1. Na₃AlF₆ in P2₁/c, element: Na, temperature: 600, vacancies: 2: PET-MAD, by classical dynamics (remark: an upper limit) log₁₀ D*(Na) (value or upper bound, 600 K, 2% Na vacancies, uMLIP MD) -7.12 cm²/s, log σ_ion (or upper bound) for Na from uMLIP MD at T = 600 K and 2% Na-site vacancy concentration -2.18 S/cm
2. NaMoSbO₆ in Ima2, element: Na, temperature: 600, vacancies: 2: PET-MAD, by classical dynamics (remark: an upper limit) log₁₀ D*(Na) (value or upper bound, 600 K, 2% Na vacancies, uMLIP MD) -7.24 cm²/s, log σ_ion (or upper bound) for Na from uMLIP MD at T = 600 K and 2% Na-site vacancy concentration -2.90 S/cm